DFT results

1. CuAl0.125In0.875Se2 in I-42d, random-alloy phase: r2SCAN meta-GGA mixing energy 3.2 meV/atom, interaction parameter 0.116 eV per shared site, density 5.59 g/cm³, volume above Vegard's law 0.0 %
2. Fe0.5Ni0.5B in Cmcm, random alloy: r2SCAN meta-GGA mixing energy 16.0 meV/atom, interaction parameter 0.128 eV per shared site, net spin moment 0.41 μB/atom, density 7.11 g/cm³, volume above Vegard's law -0.3 %
3. Ca(V0.25Sc0.75)2O4 in P2_1/c, random-alloy phase: r²SCAN+U mixing energy 8.2 meV/atom, interaction parameter 0.154 eV per shared site, density 4.08 g/cm³, volume above Vegard's law 0.1 %
4. CuAlSSe in I-42d, random-alloy phase: r2SCAN meta-GGA mixing energy 8.1 meV/atom, interaction parameter 0.065 eV per shared site, density 4.20 g/cm³, volume above Vegard's law -0.1 %
5. Sn0.619Ge0.381O2 in P4_2/mnm, random-alloy phase: r2SCAN meta-GGA mixing energy 39.8 meV/atom, interaction parameter 0.506 eV per shared site, density 6.70 g/cm³, volume above Vegard's law 0.3 %
6. LuV0.75P0.25O4 in I4_1/amd, random-alloy phase: r2SCAN meta-GGA mixing energy 3.0 meV/atom, interaction parameter 0.096 eV per shared site, density 6.35 g/cm³, volume above Vegard's law 0.1 %
7. Au0.492Al0.508 in Fm-3m, random-alloy phase: r2SCAN meta-GGA (remark: The cell didn't keep the structure that is given, since its atoms moved up to 2.1 Å from their sites and it was strained by 7%, so its values are those of a distorted form) mixing energy -243.7 meV/atom, interaction parameter -0.975 eV per shared site, density 10.37 g/cm³, volume above Vegard's law 6.8 %
8. Mg0.5Zn0.5SiAs2 in I-42d, random-alloy phase: r2SCAN meta-GGA mixing energy 8.8 meV/atom, interaction parameter 0.141 eV per shared site, density 4.12 g/cm³, volume above Vegard's law 0.0 %
9. Nb0.25Ta0.75Al3 in I4/mmm, random-alloy phase: r2SCAN meta-GGA mixing energy -0.6 meV/atom, interaction parameter -0.014 eV per shared site, density 6.36 g/cm³, volume above Vegard's law 0.0 %
10. CuAl0.5Sc0.5O2 in P6_3/mmc, random-alloy phase: r2SCAN meta-GGA mixing energy 44.6 meV/atom, interaction parameter 0.714 eV per shared site, density 4.84 g/cm³, volume above Vegard's law 0.1 %
11. Nb0.5Sc0.5B2 in P6/mmm, random alloy: r2SCAN meta-GGA mixing energy -120.2 meV/atom, interaction parameter -1.442 eV per shared site, density 5.29 g/cm³, volume above Vegard's law -1.7 %
12. Ni0.5Rh0.5Al in Pm-3m, random alloy: r2SCAN meta-GGA mixing energy 33.9 meV/atom, interaction parameter 0.272 eV per shared site, density 7.13 g/cm³, volume above Vegard's law 0.9 %